Calculated properties

When rhombohedral IrNi₃Ti₂ in R3̄m is calculated with r²SCAN, the unit cell volume (hexagonal axes) is 235.3 Å³ and the number of atoms in the cell is 18. When triclinic Al₂As₂Cs₂O₉ in P1̄ is calculated with HSE, the unit cell volume (15 atoms) is 273.8 Å³. When hexagonal AgCu₂In₂Ni in P6̄m2 is calculated with GGA-PBE, the volume of the unit cell (Z = 1) is 97.65 Å³. We ran SevenNet-0 (machine-learned potential) on rhombohedral C₃MoTa₂V in R3m and found that its cell volume (hexagonal axes, 21 atoms) is 246.1 Å³. When SrInGeH in P3m1 is calculated with r²SCAN, the unit cell volume (4 atoms) is 87.76 Å³. We ran GGA-PBE on cubic BaO₆PbSrTi in F4̄3m and found that its unit cell volume (40 atoms) is 578.9 Å³ and its volume per atom is 14.47 Å³. When orthorhombic Fe₂MgO₃ in Immm is calculated with MACE-MPA-0 (machine-learned potential), the cell volume V is 127.8 Å³ and the number of atoms in the cell is 12. We ran LDA on orthorhombic Fe₂Ni in Cmme and found that its cell volume V is 125.0 Å³ and its number of formula units Z is 4. We ran HSE on RbCa2Sb3O10 in P4/mmm and found that its unit cell volume (16 atoms) is 227.0 Å³. We ran mBEEF on Ca2PdPtGa4Sn2 in Amm2 and found that its cell volume V is 422.5 Å³, its number of atoms in the cell is 20 and its volume per atom is 21.13 Å³. We ran MACE-MPA-0 (machine-learned potential) on Sn3SiO in Cmcm (remark: doubtful: it relaxed to a cell whose proportions differ from the given one's by over 8%) and found that its unit-cell volume (Z = 4) is 410.5 Å³ and its volume per atom is 20.52 Å³. We ran RPBE+D4+SOC on B3 OZn and found that its unit cell volume is 96.33 Å³ and its number of atoms in the cell is 8.